{"formula": "ordered Hf0.125Zr0.875", "sg": "Immm", "xc": "DFT (r2SCAN)", "perceptual lightness L*": 81, "a*": 1, "b*": 1, "C*ab": 2}
{"formula": "ordered Hf0.5Zr0.5Sb0.5P0.5", "sg": "P-3m1", "xc": "DFT (r2SCAN)", "perceptual lightness L*": 72, "a*": 0.00, "b*": 1, "C*ab": 1}
{"formula": "Sr4Mg3Al5", "sg": "P63/mmc", "xc": "DFT (r2SCAN)", "perceptual lightness L*": 84, "a*": -1, "b*": 3, "C*ab": 3}
{"formula": "Mg2Rh3Ge2", "sg": "R3m", "xc": "DFT (r2SCAN)", "perceptual lightness L*": 79, "a*": 0.00, "b*": 10, "C*ab": 10}
{"formula": "alpha-MgPd3", "xc": "DFT (r2SCAN)", "perceptual lightness L*": 83, "a*": 1, "b*": 2, "C*ab": 2}
{"formula": "Mg2PdAu4Zn", "sg": "P4/mmm", "xc": "DFT (r2SCAN)", "perceptual lightness L*": 85, "a*": 2, "b*": 2, "C*ab": 3}
{"formula": "MgHf2Au6", "sg": "C2/m", "xc": "DFT (r2SCAN)", "perceptual lightness L*": 74, "a*": 0.00, "b*": -1, "C*ab": 1}
{"formula": "TiCu4Zn", "sg": "Pmmm", "xc": "DFT (r2SCAN)", "perceptual lightness L*": 82, "a*": 0.00, "b*": 10, "C*ab": 10}
{"formula": "BaCu8Zn4", "sg": "I4/mmm", "xc": "DFT (r2SCAN)", "perceptual lightness L*": 86, "a*": 4, "b*": 8, "C*ab": 9}
{"formula": "Hf2IrPd", "sg": "Cmcm", "xc": "DFT (r2SCAN)", "perceptual lightness L*": 75, "a*": 2, "b*": 8, "C*ab": 8}
{"formula": "NbCoNiGa", "sg": "F-43m", "xc": "DFT (r2SCAN)", "perceptual lightness L*": 74, "a*": 1, "b*": -4, "C*ab": 4}
{"formula": "Sc2RuPtGa4", "sg": "Amm2", "xc": "DFT (r2SCAN)", "perceptual lightness L*": 76, "a*": 3, "b*": 0.00, "C*ab": 3}
{"formula": "Mg4GaSn4", "sg": "I4/mmm", "xc": "DFT (r2SCAN)", "perceptual lightness L*": 93, "a*": 1, "b*": -1, "C*ab": 1}
{"formula": "YHfRh2", "sg": "P4/mmm", "xc": "DFT (r2SCAN)", "perceptual lightness L*": 70, "a*": 2, "b*": 4, "C*ab": 4}
{"formula": "Nd2MoC2", "sg": "P42/mnm", "xc": "DFT (r2SCAN)", "perceptual lightness L*": 72, "a*": 2, "b*": 2, "C*ab": 3}
{"formula": "MgCu2Zn10", "sg": "Fmmm", "xc": "DFT (r2SCAN)", "perceptual lightness L*": 90, "a*": 1, "b*": 1, "C*ab": 1}